alacranite (As8S9) (space group P2/c) was studied in r2SCAN+rVV10, where its unit cell volume equals 855.8 Å³ and its number of formula units Z equals 2.
Within PBEsol, 2H-CuAlO2 (space group P63/mmc) is found to have a unit cell volume (Z = 2) of 79.39 Å³.
Ba2Pt (space group P-3m1, #164) was studied in r²SCAN, where its unit cell volume (Z = 1) equals 138.4 Å³.
Sn2SeS (space group Pmn21) was studied in rev-vdW-DF2, where its unit cell volume equals 207.9 Å³ and its number of formula units Z equals 2.
Within PET-OMat-S (machine-learned potential), Ga3BP3As (space group Amm2, #38) is found to have a unit cell volume of 304.2 Å³ and a number of atoms in the cell of 16.
Within AM05, NaBr (space group P42/mnm) is found to have a unit cell volume of 305.2 Å³ and a number of atoms in the cell of 8.
IrGaO4 (space group Cmmm, #65) was studied in HSE06, where its unit cell volume (Z = 2) equals 123.7 Å³ and its volume per atom equals 10.31 Å³.
Within EAM (force field), Al3Ni (space group Pm-3m, #221) is found to have a unit cell volume (Z = 1) of 61.56 Å³.
Within MACE-MPA-0 (machine-learned potential), Cd2SSe (space group P-4m2, #115) is found to have a unit cell volume of 112.8 Å³ and a number of formula units Z of 1.
half-Heusler TiCoAs (space group F-43m) was studied in LDA, where its unit cell volume equals 165.8 Å³ and its number of atoms in the cell equals 12.
cubic strontium titanate (space group Pm-3m, #221) was studied in PBE, where its unit cell volume (Z = 1) equals 61.22 Å³.
Within r2SCAN+rVV10, Na4O(O2) (space group P2/m, #10) is found to have a unit cell volume (7 atoms) of 100.6 Å³.
Within r²SCAN, Fe3Al2Ge3 (space group P-1, #2) is found to have a unit cell volume (Z = 2) of 212.8 Å³.
Within r²SCAN, CuMgInTe3 (space group Cm) is found to have a unit cell volume (Z = 2) of 378.1 Å³.
LaIr2P (space group Cmcm, #63) was studied in r²SCAN, where its unit cell volume equals 294.6 Å³ and its number of atoms in the cell equals 16.
Within PBEsol, K4InTi4SbTe8 (space group P3m1, #156) is found to have a unit cell volume (Z = 1) of 532.6 Å³.